First-principles data

| compound | symmetry | case | theory | remark | surface energy [J/m2] | experiment |
|---|---|---|---|---|---|---|
| GeSiO4 | Pmn21 | (100) surface, 7.0 Å film | PET-MAD-S 1.6 (machine-learned potential) | - | 2.51 | - |
| hcp Ni | P63/mmc | (10-10) surface, 17.2 Å film | CHGNet 0.3.0 (machine-learned potential) | - | 1.82 | Ni (Fm-3m): mean surface energy 2.28 J/m² |
| fcc palladium | - | (001) slab, 9.7 Å thick layer | DFT (PBE) | doubtful: it includes the strain energy of another functional's geometry | 1.52 | Pd (fcc, Fm-3m): mean surface energy 2.1 J/m² |
| orthorhombic WTiO4 | Cmmm | (010) slab, 10.3 Å thick layer | DFT (PBEsol) | - | 0.93 | - |
| monoclinic Zn3STe2 | Cm | (010) slab, 12.6 Å thick layer | PET-MAD-S 1.6 (machine-learned potential) | - | 0.34 | - |
| tetragonal CsCaAs | P4/nmm | (001) slab | r2SCAN+rVV10 | - | 0.22 | - |
| cubic nickel hydride | Fm-3m | (110) slab, 10.5 Å thick layer | PET-OMat-S (machine-learned potential) | - | 1.50 | - |
| cubic zirconium monoarsenide | Fm-3m | (100) slab | DFT (r2SCAN) | - | 0.66 | - |
| double perovskite Ba2ZnMoO6 | - | (110) slab, 11.6 Å thick layer | DFT (r2SCAN) | doubtful: it includes the strain energy of another functional's geometry | 0.89 | - |
| zinc-blende CdTe | F-43m | (110) surface, 4.6 Å film | PET-MAD-S 1.6 (machine-learned potential) | - | 0.24 | - |
| RuNiSi | P-62m | (10-10) surface, 17.3 Å film | DFT (LDA) | doubtful: it includes the strain energy of another functional's geometry | 2.64 | - |
| beta-Ga2O3 | C2/m | (100) surface, 11.9 Å film | DFT (PBEsol) | - | 0.59 | - |
| CsPt2Pb | P63/mmc | (0001) surface, another cut | r2SCAN+rVV10 | - | 0.56 | - |
| monoclinic FeCo2Pd2 | C2/m | (001) slab, 10.4 Å thick layer | DFT (PBEsol) | - | 2.19 | - |
| LiAsSe2 | C2/m | (110) surface, 16.2 Å film | DFT (r2SCAN) | doubtful: it includes the strain energy of another functional's geometry | 0.09 | - |
| tetragonal CsCaAl6Ge2 | P4/mmm | (001) slab, alternative termination | DFT (PBE) | - | 0.44 | - |
| orthorhombic Ta2AsP | Imm2 | (100) slab, 6.7 Å thick layer | PET-OMat-S (machine-learned potential) | - | 2.29 | - |
| cubic BaIr2 | Fd-3m | (111) slab | DFT (r2SCAN) | - | 0.54 | - |
| tetragonal WMo2 | I4/mmm | (001) slab, 18.8 Å thick layer | DFT (LDA) | doubtful: it includes the strain energy of another functional's geometry | 3.69 | - |
| orthorhombic AcInSi | Imma | (112) slab | DFT (r2SCAN) | - | 0.74 | - |
| SnGeSb2Te5 | Cm | (010) surface, 6.1 Å film | DFT (PBE) | doubtful: it includes the strain energy of another functional's geometry | 0.09 | - |
| monoclinic W2Cr5 | C2/m | (110) slab, 12.0 Å thick layer | SevenNet-0 (machine-learned potential) | - | 3.26 | - |
| monoclinic Bi3SbS3Te3 | Cm | (010) slab, 6.3 Å thick layer | DFT (PBEsol) | - | 0.34 | - |
| tetragonal VNi | P4/mmm | (001) slab, spin-unpolarized | DFT (PBE) | - | 2.67 | - |
| hexagonal tantalum digermanide | P6222 | (0001) slab, 4.5 Å thick layer | PET-MAD-S 1.6 (machine-learned potential) | - | 1.63 | - |
| NaPd3Si2 | Imma | (001) surface | DFT (PBEsol) | - | 1.36 | - |
| trigonal PbPt2O6 | P-31m | (0001) slab | r2SCAN+rVV10 | - | 0.20 | - |
| orthorhombic Rh3Te2 | Cmcm | (130) slab | DFT (r2SCAN) | - | 0.78 | - |
| L12 Ni3Ge | - | (111) slab, spin-unpolarized | DFT (PBE) | - | 1.63 | - |
| hexagonal Be2YN2Br | P-6m2 | (11-20) slab, 7.8 Å thick layer | DFT (r2SCAN) | doubtful: it includes the strain energy of another functional's geometry | -0.03 | - |
| MnCoPtNi | Pmm2 | (110) surface, 6.4 Å film | SevenNet-0 (machine-learned potential) | - | 1.27 | - |
| monoclinic ScCu2InO4 | C2/m | (010) slab, 8.1 Å thick layer | DFT (LDA) | - | 1.18 | - |